{"compound": "ordered GeTe0.5Se0.5", "space_group": "R3m", "system": "tellurium vacancy (V_{Te})", "method": "r2SCAN+rVV10 with HSE06 band edges", "acceptor ionization energy (0/-1) [eV]": 0.01, "(0/-1) acceptor level below the conduction band [eV]": 0.44, "(-1/-2) double acceptor level above the valence band [eV]": 0.04, "(-1/-2) double acceptor level below the conduction band [eV]": 0.41}
{"compound": "AsNa3S3", "space_group": "P2_13", "system": "sodium on the arsenic site (Na_{As})", "method": "HSE06 hybrid DFT", "(+2/0) transition level above the valence band [eV]": 1.15, "(+2/0) transition level below the conduction band [eV]": 2.28, "(0/-2) transition level above the valence band [eV]": 1.78, "(0/-2) transition level below the conduction band [eV]": 1.65}
{"compound": "Ti2Rh2SbAs", "space_group": "Pm", "system": "Ti vacancy, site 1b at 0.63 0.5 0.88", "method": "DD-RSH-CAM", "remark": "further charges may be stable", "(+2/+1) double donor level above the valence band [eV]": 0.18, "(+2/+1) double donor level below the conduction band [eV]": 1.18, "(+1/0) donor level above the valence band [eV]": 0.25, "donor ionization energy (+1/0) [eV]": 1.11, "(0/-2) transition level above the valence band [eV]": 0.33, "(0/-2) transition level below the conduction band [eV]": 1.02}
{"compound": "BClO7Tm4", "space_group": "P2_1/c", "system": "interstitial hydrogen (H_{i})", "method": "r2SCAN with HSE06 band edges", "remark": "4f levels left out", "(+1/-1) transition level above the valence band [eV]": 3.60, "(+1/-1) transition level below the conduction band [eV]": 2.93}
{"compound": "Cd4SeS3", "space_group": "R3m", "system": "Cd vacancy, site 3a at 0 0 0", "method": "r2SCAN+rVV10 with HSE06 band edges", "remark": "further charges may be stable", "(-1/-2) double acceptor level above the valence band [eV]": 1.22, "(-1/-2) double acceptor level below the conduction band [eV]": 0.50}
{"compound": "As6Ca5Sn2", "space_group": "Pbam", "system": "lithium atom occupying a calcium lattice site (Li_{Ca}), site 4g at 0.12 0.24 0", "method": "HSE06 hybrid DFT", "acceptor ionization energy (0/-1) [eV]": 0.01, "(0/-1) acceptor level below the conduction band [eV]": 0.79}
{"compound": "Cu3Sb4Tb3", "space_group": "I-43d", "system": "interstitial hydrogen (H_{i})", "method": "r2SCAN with HSE06 band edges", "remark": "4f levels left out", "(+1/0) donor level above the valence band [eV]": 0.57, "donor ionization energy (+1/0) [eV]": 0.01}
{"compound": "beta-O2Te", "space_group": "Pbca", "system": "interstitial copper (Cu_{i})", "method": "HSE06 hybrid DFT", "(+2/+1) double donor level above the valence band [eV]": 1.44, "(+2/+1) double donor level below the conduction band [eV]": 1.85}
{"compound": "Zn2GeSiN4", "space_group": "P21", "system": "Ge vacancy", "method": "r2SCAN with HSE06 band edges", "(+2/+1) double donor level above the valence band [eV]": 1.29, "(+2/+1) double donor level below the conduction band [eV]": 2.86, "(+1/0) donor level above the valence band [eV]": 1.92, "donor ionization energy (+1/0) [eV]": 2.24, "acceptor ionization energy (0/-1) [eV]": 2.56, "(0/-1) acceptor level below the conduction band [eV]": 1.60}
{"compound": "4H-CSi", "system": "complex formed by a sulfur atom occupying a carbon lattice site and interstitial oxygen (S_{C}–O_{i})", "method": "HSE06 hybrid DFT", "remark": "S_C–O_i(+2) is lower with its parts further apart", "(+2/0) transition level above the valence band [eV]": 1.43, "(+2/0) transition level below the conduction band [eV]": 1.71}
{"compound": "2H-Se2W", "system": "interstitial fluorine (F_{i})", "method": "HSE06 hybrid DFT", "acceptor ionization energy (0/-1) [eV]": 0.09, "(0/-1) acceptor level below the conduction band [eV]": 1.43}
{"compound": "BCuHg2S4", "space_group": "I-4", "system": "silicon atom occupying a boron lattice site (Si_{B})", "method": "HSE06 hybrid DFT", "remark": "further charges may be stable", "(+1/0) donor level above the valence band [eV]": 1.25, "donor ionization energy (+1/0) [eV]": 0.00}
{"compound": "alpha-quartz GeO2", "space_group": "P3_121", "system": "complex formed by a nitrogen atom occupying an oxygen lattice site and an yttrium atom occupying a germanium lattice site (N_{O}–Y_{Ge})", "method": "PBE0", "remark": "N_O–Y_Ge can rearrange into a lower defect; the host may rearrange around N_O–Y_Ge(+1); the host may rearrange around N_O–Y_Ge(+2)", "(+2/+1) double donor level above the valence band [eV]": 2.18}
{"compound": "Sr4BiI5", "space_group": "C2/m", "system": "Bi vacancy", "method": "HSE06 hybrid DFT", "remark": "further charges may be stable", "(+2/+1) double donor level above the valence band [eV]": 0.32, "(+2/+1) double donor level below the conduction band [eV]": 1.67, "(+1/0) donor level above the valence band [eV]": 1.88, "donor ionization energy (+1/0) [eV]": 0.11}
{"compound": "GaInO4Zn", "space_group": "P2/m", "system": "complex formed by the indium vacancy and the oxygen vacancy (V_{In}–V_{O}), an ordered alloy", "method": "r2SCAN meta-GGA", "acceptor ionization energy (0/-1) [eV]": 0.30}
{"compound": "VO(PO4)", "space_group": "P4/n", "system": "interstitial O", "method": "DD-RSH-CAM", "(+2/+1) double donor level above the valence band [eV]": 1.50, "(+2/+1) double donor level below the conduction band [eV]": 3.24}
{"compound": "N3TaZn2", "space_group": "Cmc2_1", "system": "interstitial tantalum (Ta_{i})", "method": "r2SCAN with HSE06 band edges", "remark": "further charges may be stable", "(+4/+3) transition level above the valence band [eV]": 1.49, "(+4/+3) transition level below the conduction band [eV]": 2.01, "(+3/+2) triple donor level above the valence band [eV]": 2.40, "(+3/+2) triple donor level below the conduction band [eV]": 1.09}
{"compound": "InSbO4", "space_group": "P21/c", "system": "Pm on In's site", "method": "r2SCAN with HSE06 band edges", "remark": "4f levels left out", "(+1/0) donor level above the valence band [eV]": 0.56, "donor ionization energy (+1/0) [eV]": 2.17}
{"compound": "MoO3", "space_group": "Pna21", "system": "O vacancy, site 4a at 0.25 0.77 0.54", "method": "DD-RSH-CAM", "remark": "further charges may be stable", "(+2/+1) double donor level above the valence band [eV]": 3.07, "(+2/+1) double donor level below the conduction band [eV]": 0.83}
{"compound": "Al2Se3", "space_group": "Cc", "system": "manganese atom occupying an aluminum lattice site (Mn_{Al}), site 4a at 0 0.07 0", "method": "r2SCAN with HSE06 band edges", "(+1/0) donor level above the valence band [eV]": 0.18, "donor ionization energy (+1/0) [eV]": 2.71, "acceptor ionization energy (0/-1) [eV]": 0.63, "(0/-1) acceptor level below the conduction band [eV]": 2.26}
{"compound": "LaCuTeS", "space_group": "P21/c", "system": "Cu vacancy", "method": "HSE06 hybrid DFT", "acceptor ionization energy (0/-1) [eV]": 0.01, "(0/-1) acceptor level below the conduction band [eV]": 1.05}
{"compound": "ZnBe3Se4", "space_group": "P-43m", "system": "interstitial Se", "method": "HSE06 hybrid DFT", "(+2/0) transition level above the valence band [eV]": 0.50, "(+2/0) transition level below the conduction band [eV]": 3.06, "(0/-2) transition level above the valence band [eV]": 3.12, "(0/-2) transition level below the conduction band [eV]": 0.44}
{"compound": "FOY", "space_group": "P2_1/c", "system": "interstitial hydrogen (H_{i})", "method": "DD-RSH-CAM", "(+1/-1) transition level above the valence band [eV]": 5.37, "(+1/-1) transition level below the conduction band [eV]": 3.23}
{"compound": "rutile O2Sn", "space_group": "P4_2/mnm", "system": "complex formed by a gallium atom occupying a tin lattice site and a nitrogen atom occupying an oxygen lattice site (Ga_{Sn}–N_{O})", "method": "PBE0", "remark": "Ga_Sn–N_O(+4) may not be converged; Ga_Sn–N_O(+3) has rearranged away from the named sites", "(+4/+3) transition level above the valence band [eV]": 1.66}